Computed values

We ran r2SCAN+SOC on BaCu2InSn [I-4m2, No. 119] and found that its unit-cell volume is 235.8 Å³ and its number of atoms in the cell is 10.
We ran r2SCAN meta-GGA on Cr12Al17 [I-43m, No. 217] and found that its unit-cell volume is 860.1 Å³ and its number of atoms in the cell is 58.
When BaSr2Fe2PbO9 [P-3m1, No. 164] is calculated with SevenNet-l3i5 (machine-learned potential), the unit-cell volume (Z = 1) is 203.0 Å³.
When CdSnO2 [P21/m, No. 11] is calculated with DFT (PBE), the unit-cell volume (Z = 2) is 143.6 Å³.
We ran optB86b-vdW on Sc3Co2Ag3 [P-62m] and found that its unit-cell volume (8 atoms) is 134.9 Å³ and its volume per atom is 16.86 Å³.
When MgAu6Sn [P4/mmm, No. 123] is calculated with r2SCAN meta-GGA, the unit-cell volume is 145.6 Å³ and the number of formula units Z is 1.
We ran DFT (PBE) on TlAlBi2 [P4/mmm] and found that its unit-cell volume (4 atoms) is 116.7 Å³.
We ran DFT (PBEsol) on Sr3Zn3Bi2AsH3 [R3, No. 146] and found that its unit-cell volume (hexagonal axes) is 736.0 Å³, its number of atoms in the cell is 36 and its volume per atom is 20.44 Å³.
When elpasolite Cs2KInF6 [Fm-3m] is calculated with DFT (PBEsol), the unit-cell volume is 784.4 Å³ and the number of atoms in the cell is 40.
We ran HSE06 hybrid DFT on Co2PdSi2 [P4/mbm, No. 127] and found that its unit-cell volume (10 atoms) is 113.7 Å³.
We ran r2SCAN meta-GGA on TbCu4In [F-43m, No. 216] and found that its unit-cell volume is 369.6 Å³ and its number of formula units Z is 4.
We ran r2SCAN+rVV10 on Li2Pt(OH)6 [P-31m, No. 162] and found that its unit-cell volume is 109.2 Å³ and its number of formula units Z is 1.
We ran rev-vdW-DF2 on Rb2KTlI4 [P2/m] and found that its unit-cell volume is 374.0 Å³ and its number of atoms in the cell is 8.
When ZrRuRh2B [P4/mmm, No. 123] is calculated with OFR2, the unit-cell volume is 68.63 Å³ and the number of formula units Z is 1.
When RbSb [P212121, No. 19] is calculated with revPBE+D3, the unit-cell volume is 666.4 Å³, the number of atoms in the cell is 16 and the volume per atom is 41.65 Å³.
When Ba2TiPbO6 [Amm2, No. 38] is calculated with DFT (PBEsol), the unit-cell volume is 287.9 Å³, the number of atoms in the cell is 20 and the volume per atom is 14.40 Å³.